First-principles data

BaCaF2Cl2 in R-3m by PBE → unit cell volume (hexagonal axes) 448.2 Å³, number of atoms in the cell 18
Ba$_7$Mn$_{16}$P$_{16}$ in C2/m by r2SCAN → unit cell volume 1692 Å³, number of atoms in the cell 78
NiPd$_3$Sb$_8$ in R$\bar{3}$ by r2SCAN → unit cell volume (hexagonal axes, Z = 3) 810.0 Å³, volume per atom 22.50 Å³
Hf$_4$As$_3$Te$_2$ in R3m by r2SCAN+rVV10 → unit cell volume (hexagonal axes, Z = 3) 621.5 Å³, volume per atom 23.02 Å³
Sr2MgB2Se6 in C2/m by WC → unit cell volume (Z = 2) 534.1 Å³
LiAgCl2 in R-3m by PET-MAD-S 1.6 (machine-learned potential) → unit cell volume (hexagonal axes) 231.6 Å³, number of formula units Z 3
LuCu$_2$ in Fd$\bar{3}$m by WC → unit cell volume 375.4 Å³, number of atoms in the cell 24, volume per atom 15.64 Å³
InAlGa2O6 in No. 146 by PBE → unit cell volume (hexagonal axes) 314.4 Å³, number of formula units Z 3
TiTaCN in R$\bar{3}$m by r2SCAN+SOC → unit cell volume (hexagonal axes, Z = 6) 249.8 Å³
Na$_2$TiTeO$_6$ in R3 by r2SCAN → unit cell volume (hexagonal axes) 370.8 Å³, number of atoms in the cell 30, volume per atom 12.36 Å³
Ba$_2$Ta$_2$O$_7$ in Imma by HSE06 → unit cell volume 649.1 Å³, number of formula units Z 4, volume per atom 14.75 Å³
LaNiGe in I4$_1$md by r2SCAN → unit cell volume 253.4 Å³, number of formula units Z 4
W$_3$MoO$_8$ in Pmm2 by r2SCAN+D3(BJ) → unit cell volume (12 atoms) 136.7 Å³
Cu15O8 in C2/m by r2SCAN+U+rVV10 → unit cell volume (Z = 2) 592.5 Å³, volume per atom 12.88 Å³
MgPb2SnTe4 in C2/m by PBEsol → unit cell volume (16 atoms) 495.3 Å³
gallium antimonide (GaSb) by PBEsol+D3 → unit cell volume (Z = 4) 224.6 Å³
SnGe in Fmmm by PBE → unit cell volume 383.8 Å³, number of formula units Z 8
SrNiP in P2$_1$3 by r2SCAN → unit cell volume (Z = 4) 233.8 Å³
Ti2PtAl5 in Cmmm by PET-MAD-S 1.6 (machine-learned potential) → unit cell volume 241.3 Å³, number of formula units Z 2
VPt$_2$Te$_6$ in C2/m by LDA → unit cell volume 442.0 Å³, number of atoms in the cell 18
NiCu$_2$ in P$\bar{3}$m1 by EAM (force field) → unit cell volume 34.80 Å³, number of formula units Z 1, volume per atom 11.60 Å³
InPbSb in P3m1 by AM05 → unit cell volume (Z = 1) 91.34 Å³
CsRb$_2$SbF$_6$ in R3 by HSE06 → unit cell volume (hexagonal axes, 30 atoms) 675.4 Å³
Ti$_2$AlAg in P4/mmm by EAM (force field) → unit cell volume 70.84 Å³, number of atoms in the cell 4